First-principles data

trigonal CoRhAsO₆ [P3̄1c], at 600 kelvin
functional: r²SCAN+U
phonon frequency at 50% of cumulative κ_lat (grain size 100 nm): 105 cm^-1
phonon frequency at 90% of cumulative κ_lat (grain size 100 nm): 233 cm^-1

monoclinic SbP₂O₆F [C2/c]
functional: r2SCAN meta-GGA
V/N: 15.4 A^3/atom

trigonal SrMgZnF₆ [P3̄1c], F-site vacancy (V_F)
functional: r²SCAN with HSE06 band edges
remark: further charges may be stable
luminescence band width at 300 K for capture of a hole by the defect with charge -1: 0.88 eV

4H-SiC covered by amorphous Ca₀.₈Si₀.₂O₁.₀₃N₀.₁₁
functional: r²SCAN with hybrid band edges
remark: a learned potential made the glass
valence band discontinuity (hole barrier): 0.895 eV

C4H11NO2S [Pmn21]
functional: HSE06 hybrid DFT
calculated E_gap: 7.70 eV

tetragonal Hg₂SnSiAs₄(100) surface [I4̄], 12.0 Å thick
functional: HSE06 hybrid DFT
surface EA: 4.16 eV

monoclinic Sr₃Au₂Ge₂ [C2/m]
functional: r2SCAN meta-GGA
imaginary part of the dielectric constant due to interband transitions at 3 eV: 8.5
imaginary part of the dielectric constant due to interband transitions at 5 eV: 5.7

orthorhombic Hf₃NiC [Cmcm]
functional: r2SCAN meta-GGA
reflectance (λ = 450 nm): 41 %
reflectance (λ = 550 nm): 53 %
reflectance (λ = 633 nm): 58 %
reflectance (λ = 650 nm): 59 %

triclinic Bi₄Ta₂O₁₁ [P1̄], O-site vacancy (V_O), site multiplicity 2, Wyckoff letter i, coordinates 0.48, 0.45, 0.69
functional: r²SCAN with HSE06 band edges
remark: further charges may be stable
ZPL position for hole capture by a center of charge 0: 2.64 eV
relaxation energy for hole capture in charge state 0: 0.75 eV
avg. phonon energy (h⁺ capture at q = 0): 36 meV
lower limit on the Huang–Rhys factor for hole capture by a center of charge 0: 20.9
classical barrier for nonradiative hole capture in charge state 0: 1.19 eV
luminescence peak if a centre of charge 0 captures a hole radiatively: 1.89 eV

monoclinic Rb₃La₂DySe₆ [C2/m]
functional: r²SCAN+rVV10
effective mass of electrons along the crystallographic b axis: 0.57 mₑ
effective mass of electrons at an angle of 6° to the crystallographic a axis: 0.59 mₑ
electron effective mass at 6° from the normal to the ab plane: 0.69 mₑ

SnZr3SSe7 [P3m1]
functional: TM
effective mass of electrons: 0.47 mₑ

MgCdSSe [Pmn21], (100) surface, 10.4 Å film
functional: TASK
valence band maximum below the vacuum level: 6.34 eV

monoclinic Mn₂Co [C2/m]
functional: r2SCAN meta-GGA
Drude plasma energy ħΩ_p: 2.23 eV
RMS Fermi velocity: 1.96 ×10⁵ m/s
product of resistivity and mean free path: 21.4 ×10⁻¹⁶ Ω m²
minimum plasma frequency: 1.62 eV
ω_p,max: 2.58 eV
resistivity scaling figure of merit ρλ for the best axis: 17.4 ×10⁻¹⁶ Ω m²

rhombohedral Fe₆Zn [R3̄m], u: 6.6, double counting: fixed, bands: pbesol, kelvin: 600
functional: PBEsol+DMFT at 600 K with U = 6.6 eV and a fixed double counting
magnetic-ion share of the DMFT DOS at the gap edge where that share is smaller (0 if gapless or if a wide band sets the gap): 0.00 %

cubic ScMnNiPt [F4̄3m]
functional: rMS-RPBEl
V/N: 15.4 A^3/atom

knebelite (MnFeSiO₄), at 600 kelvin
functional: r²SCAN+U
Λ_median of heat-carrying phonons: 6.1 nm
median speed of heat-carrying phonons: 3.3 km s⁻¹
median heat-carrier lifetime: 1.7 ps

orthorhombic LaV₂O₆(IO₃) [Pbcm], Mo on the vanadium site (Mo_V), Wyckoff 4d, x = 0.18, y = 0.77, z = 0.25
functional: r²SCAN with HSE06 band edges
remark: further charges may be stable
luminescence band width at 300 K for capture of a hole by the defect with charge 0: 0.58 eV

rhombohedral Ge₃As₂Se₆(011̄8) surface [R3̄m], outermost layer Se, subsurface As
functional: r²SCAN+rVV10
directionally averaged tensile surface stress: -0.4 N/m

orthorhombic Sr₂Bi₂O₇ [Imma]
functional: HSE06 hybrid DFT
calculated E_gap: 1.67 eV

Y2Se2S [C2/m]
functional: r²SCAN+rVV10 shifted to the HSE06 gap
calculated blueshift of the absorption onset from the bandgap: 0.55 eV
absorption threshold for vertical transitions at α = 10 μm⁻¹: 3.18 eV
direct absorption coefficient at 589 nm: 0.00 per μm
maximum theoretical PV efficiency for a 0.5-micrometer-thick absorber (direct absorption only): 7.0 %

BeZnGe2As4 [I-42m], interstitial B
functional: r²SCAN, against HSE06's band edges
donor ionization energy ΔE_D from the conduction band edge: 0.03 eV
depth of the defect's deepest level from the nearer band edge: 0.03 eV

Ag3AuF6 [P21/c]
functional: r2SCAN meta-GGA
electron m* at 2° relative to [101]: 1.8 mₑ
effective mass of electrons along the crystallographic b axis: 3.3 mₑ
electron m* at 15° relative to [101̄]: 4.1 mₑ

orthorhombic magnesium tin nitride
functional: r2SCAN meta-GGA
shear modulus μ: 66.5 GPa
E: 171 GPa
negative ratio of transverse to axial strain: 0.29
ρ: 5.10 g/cc
hydrostatic bulk modulus: 133 GPa
universal anisotropy index A^U: 0.03

Y6Mg23Pt [Fm-3m]
functional: r2SCAN meta-GGA
yttrium electric field gradient (V_zz): -1.57 ×10²¹ V/m²
asymmetry parameter of the electric field gradient at Y: 0.00
platinum electric field gradient (V_zz): 0.00 ×10²¹ V/m²

monoclinic Ca₂CuRh₃O₈ [Cm]
functional: PBEsol+U
elastic stiffness constant C44: 20.5 GPa
elastic stiffness constant C55: 13.9 GPa
elastic stiffness constant C66: 51.5 GPa
elastic stiffness constant C15: -21.7 GPa
elastic stiffness constant C25: -5.8 GPa
elastic stiffness constant C35: -13.3 GPa

Li2LaScHg2Sb4 [P-3m1]
functional: r2SCAN meta-GGA
net magnetization: 0.00 Bohr magnetons per atom

monoclinic ordered In₀.₂₅Ga₀.₇₅N [Cm]
functional: r2SCAN meta-GGA
remark: signs depend on the cell's orientation
clamped-ion electro-optic coefficient r23: -0.52 pm/V
clamped-ion electro-optic coefficient r51: -0.14 pm/V
clamped-ion electro-optic coefficient r13: -0.14 pm/V
clamped-ion electro-optic coefficient r21: 0.18 pm/V
clamped-ion electro-optic coefficient r42: -0.51 pm/V
clamped-ion electro-optic coefficient r33: 0.11 pm/V

tetragonal La₂Rh₂In [P4/mbm]
functional: r2SCAN meta-GGA
ω_p: 2.8 eV
rms Fermi velocity: 0.35 ×10⁶ m/s
N_↑(E_F) + N_↓(E_F): 0.58 per eV per atom
electron-phonon coupling strength: 0.96
λ_tr: 0.99
phonon energy at which the cumulative transport electron-phonon coupling reaches half its total: 7.5 meV

rhombohedral BaPtZnIn [R3m]
functional: HISS+SOC
calculated E_gap: 0.00 eV

tetragonal AcIr₂Zn₄ [P4₂/mnm]
functional: r2SCAN meta-GGA
V/N: 17.7 A^3/atom

cubic TaNb₂Ru [F4̄3m]
functional: r2SCAN meta-GGA
ρ: 11.70 g/cc
average distance from each atom to its closest neighbor: 2.784 Å
lattice constant a: 6.429 Å
mean distance between the niobium site and the 8 closest atoms: 2.784 Å

trigonal Li₂ThP₂ [P3̄m1], at 600 kelvin
functional: r2SCAN meta-GGA
phonon frequency at 50% of cumulative κ_lat (grain size 100 nm): 70 cm^-1
phonon frequency at 90% of cumulative κ_lat (grain size 100 nm): 216 cm^-1